orthorhombic SbScTe₃ in Immm, orthorhombic
functional: PBE
mass per unit volume: 5.846 g cm⁻³
mean NN distance: 2.961 Å
a-axis length: 4.214 Å
lattice parameter b: 6.238 Å
c-axis lattice parameter: 23.75 Å
mean distance between the scandium site and the 6 closest atoms: 3.037 Å

NaLuF4 in Cmc21
functional: r2SCAN+rVV10
mass per unit volume: 4.69 g cm⁻³
cohesive energy (E_coh): 5.39 eV atom⁻¹

γ-vanadium dihydride
functional: r2SCAN
mass per unit volume: 4.79 g cm⁻³
cohesive energy (E_coh): 3.35 eV atom⁻¹
Fermi-level density of states: 0.443 per eV per atom
expt.: density 4.55 g/cm³, cohesive energy 3.42 eV per atom

tetragonal BaNd₂S₅Zn in I4/mcm, tetragonal
functional: PBE
mass per unit volume: 5.05 g cm⁻³
E_compound − E_competing phases: 26 meV/atom

monoclinic Cl₁₆Cu₄Ga₃Tl in Cc, monoclinic
functional: r2SCAN
mass per unit volume: 3.30 g cm⁻³
E_compound − E_competing phases: 61 meV/atom
cohesive energy (E_coh): 2.96 eV atom⁻¹

orthorhombic GaGeLu₃ in Pmc2₁, orthorhombic
functional: r2SCAN
mass per unit volume: 9.75 g cm⁻³
E_compound − E_competing phases: 40 meV/atom
cohesive energy (E_coh): 4.66 eV atom⁻¹
Fermi-level density of states: 0.31 per eV per atom

orthorhombic PdTh in Pnma, orthorhombic
functional: r2SCAN
mass per unit volume: 11.51 g cm⁻³
E_compound − E_competing phases: -34 meV/atom
cohesive energy (E_coh): 5.79 eV atom⁻¹
Fermi-level density of states: 0.84 per eV per atom

Ag2FeCl4 in I-42m
functional: r2SCAN+U
mass per unit volume: 3.48 g cm⁻³
E_compound − E_competing phases: 62 meV/atom

orthorhombic MoO₆PbSr₂ in Cmc2₁, orthorhombic
functional: r2SCAN
mass per unit volume: 5.13 g cm⁻³
E_compound − E_competing phases: 73 meV/atom
cohesive energy (E_coh): 5.35 eV atom⁻¹

tetragonal H₄V₂Zr in I4₁/a, tetragonal
functional: r2SCAN
mass per unit volume: 5.64 g cm⁻³
E_compound − E_competing phases: 38 meV/atom
cohesive energy (E_coh): 3.86 eV atom⁻¹
Fermi-level density of states: 0.46 per eV per atom

monoclinic Cu₂IO₆ in C2/c, monoclinic
functional: r2SCAN+rVV10
mass per unit volume: 6.00 g cm⁻³
cohesive energy (E_coh): 3.43 eV atom⁻¹

tetragonal KP₂Pt₂ in I4/mmm, tetragonal
functional: r2SCAN
mass per unit volume: 7.48 g cm⁻³
cohesive energy (E_coh): 4.34 eV atom⁻¹
Fermi-level density of states: 0.40 per eV per atom

tetragonal BiBrO₂Sr in I4mm, tetragonal
functional: r2SCAN+rVV10
mass per unit volume: 6.57 g cm⁻³
E_compound − E_competing phases: 45 meV/atom
cohesive energy (E_coh): 4.45 eV atom⁻¹

rhombohedral GdKSe₂ in R3̄m, rhombohedral
functional: r2SCAN
mass per unit volume: 4.96 g cm⁻³
E_compound − E_competing phases: -195 meV/atom
cohesive energy (E_coh): 4.50 eV atom⁻¹

orthorhombic GdNdO₃ in Cmc2₁, orthorhombic
functional: r2SCAN
mass per unit volume: 7.64 g cm⁻³
E_compound − E_competing phases: 30 meV/atom

chalcopyrite-type LiN₂P
functional: r2SCAN
mass per unit volume: 2.95 g cm⁻³
E_compound − E_competing phases: -212 meV/atom
cohesive energy (E_coh): 4.60 eV atom⁻¹